DFT results

compound	symmetry	case	method	result
Na₃Sr₃GaP₄	P6₃mc, No. 186	at 600 K	r2SCAN+rVV10	percentage ratio of third-order to harmonic forces under classical thermal sampling 29; 100 × τ_4ph⁻¹/τ_total⁻¹ for heat-carrying modes 11; coherence contribution to lattice thermal conductivity in percent 32
CrNb3(PO4)6	R3	at 300 K	r2SCAN+U	percentage ratio of third-order to harmonic forces under classical thermal sampling 13
Hf₂N₂S	Immm, No. 71	at 600 K	DFT-r2SCAN	percentage ratio of third-order to harmonic forces under classical thermal sampling 18; 100 × τ_4ph⁻¹/τ_total⁻¹ for heat-carrying modes 15; coherence contribution to lattice thermal conductivity in percent 3
Sr₃EuRhO₆	R3̄c, No. 167	at 300 K	DFT-r2SCAN	percentage ratio of third-order to harmonic forces under classical thermal sampling 15; 100 × τ_4ph⁻¹/τ_total⁻¹ for heat-carrying modes 5; coherence contribution to lattice thermal conductivity in percent 9